Calculated properties

PET-OMAD-S (machine-learned potential) predicts that Al6 As1 P5 (Pm, monoclinic) has a cell volume (Z = 1) of 250.1 Å³ and a volume per atom of 20.84 Å³. DFT-PBEsol gives β-quartz silica a unit cell volume of 124.5 Å³, a number of atoms in the cell of 9 and a volume per atom of 13.83 Å³. DFT-HSE06 predicts that As3 Ge2 P1 Sn2 (C2, monoclinic) has a volume of the conventional unit cell of 392.3 Å³, a number of formula units Z of 2 and a volume per atom of 24.52 Å³. DFT-PBEsol gives ordered Zr2.5Ti0.5ZnIn2 (I4/mmm, tetragonal) a unit cell volume (24 atoms) of 470.6 Å³. DFT-PBEsol predicts that Hg2 Pb1 Se4 Sn1 (R3m, rhombohedral) has a unit-cell volume (hexagonal axes) of 599.1 Å³ and a number of atoms in the cell of 24. DFT-PBEsol predicts that ordered InAs0.4P0.6 (R3m, rhombohedral) has a volume of the unit cell (hexagonal axes, 30 atoms) of 794.5 Å³ and a volume per atom of 26.48 Å³. DFT-r2SCAN gives Ag2 Au6 Sn1 (C2/m, monoclinic) a volume of the unit cell (18 atoms) of 329.4 Å³. DFT-PBEsol gives Ni3 Pd1 Si4 (Pm, monoclinic) a unit cell volume (8 atoms) of 100.2 Å³. DFT-r2SCAN predicts that B4 O8 Si1 (Pmn2_1, orthorhombic) has a conventional cell volume (Z = 2) of 242.3 Å³. PET-OMat-S (machine-learned potential) predicts that Mo1 O9 Sr3 Y2 (P-3m1, trigonal) has a conventional cell volume of 228.0 Å³ and a number of atoms in the cell of 15. PBE+D3(BJ) gives Re1 Se1 Te1 (R3m, rhombohedral) a unit cell volume (hexagonal axes, Z = 3) of 191.3 Å³. DFT-HSE06 gives bismuth chromite (R-3c, rhombohedral) (remark: not the ground state) a cell volume V (hexagonal axes) of 344.6 Å³ and a number of atoms in the cell of 30. DFT-r2SCAN gives CoNi2Pt2Pd (I-4m2) a volume of the unit cell of 314.5 Å³ and a number of formula units Z of 4. DFT-PBEsol gives Cu1 Pd1 Sr2 (R3m, rhombohedral) a unit cell volume (hexagonal axes) of 372.8 Å³ and a number of atoms in the cell of 12. PET-MAD-S 1.6 (machine-learned potential) gives Ca4 O6 Pd1 (R-3c, rhombohedral) a conventional cell volume (hexagonal axes, 66 atoms) of 834.4 Å³ and a volume per atom of 12.64 Å³. MS-B86bl predicts that Ag2 As2 Ba1 (I4/mmm, tetragonal) has a unit cell volume (Z = 2) of 234.3 Å³. DFT (LDA) gives AlBN2 (P-4m2) a volume of the unit cell (8 atoms) of 62.88 Å³. r2SCAN+rVV10 predicts that Ag2 Cs1 Pd1 Rb1 Te3 (Pbcm, orthorhombic) has a volume of the conventional unit cell of 1053 Å³ and a number of atoms in the cell of 32. optB86b-vdW gives Hg1 Mo1 Te2 (P-6m2, hexagonal) a volume of the conventional unit cell (4 atoms) of 107.3 Å³ and a volume per atom of 26.82 Å³. DFT-r2SCAN gives Cu1 Mn1 O4 (Cmcm, orthorhombic) a cell volume (Z = 4) of 273.6 Å³ and a volume per atom of 11.40 Å³. DFT-r2SCAN gives Ga1 La2 Ni2 (C2/c, monoclinic) a cell volume of 408.9 Å³ and a number of atoms in the cell of 20. DFT-r2SCAN gives Ge2 Mn1 (I4/mcm, tetragonal) a unit cell volume (12 atoms) of 182.4 Å³. DFT-PBEsol gives Nb15Co (Cmmm) a unit-cell volume (Z = 2) of 544.1 Å³. optPBE-vdW gives Bi1 Cu1 In8 Ni2 (P422, tetragonal) a volume of the conventional unit cell of 273.9 Å³, a number of atoms in the cell of 12 and a volume per atom of 22.83 Å³.